Computed values

| formula | symmetry | system | functional | result |
|---|---|---|---|---|
| In2Ga5Sb7 | No. 160 | - | PET-OMat-S+D3(BJ) (machine-learned potential) | Voigt–Reuss–Hill shear modulus 24.53 GPa; Young's modulus E in the Hill approximation 62.70 GPa; single-crystal elastic constant C11 83.55 GPa; single-crystal elastic constant C12 30.34 GPa; single-crystal elastic constant C13 25.87 GPa; single-crystal elastic constant C33 92.90 GPa |
| Y2FeAlC | No. 123 | - | r2SCAN meta-GGA | stiffness matrix element C11 200 GPa; stiffness matrix element C12 19.2 GPa; stiffness matrix element C13 42.1 GPa; stiffness matrix element C33 237 GPa; stiffness matrix element C44 64.7 GPa; stiffness matrix element C66 24.2 GPa |
| Sc2PtS | No. 63 | - | r2SCAN meta-GGA | optical dielectric constant (real part, 633 nm) 5.1; Im(ε) at 633 nm 8.6 |
| Tb2Ni2Zn | No. 71 | (101) surface, top layer half a layer of Zn, then Tb | r2SCAN meta-GGA | γ_surf 1.44 J m⁻² |